According to r²SCAN+rVV10, BaSnP2Se6 in P21 has a mass density of 4.78 g cm⁻³, an energy relative to competing phases of 14 meV/atom and a cohesive energy of 3.65 eV atom⁻¹.